First-principles data

| formula | space group | case | theory | remark | RPBE dissociative adsorption energy of N2 (adjacent fragments) [eV] |
|---|---|---|---|---|---|
| Ca3TlN | Pm-3m | (100) surface | RPBE | on the Ca2N side of (100), next to Ca, N and Tl | 0.06 |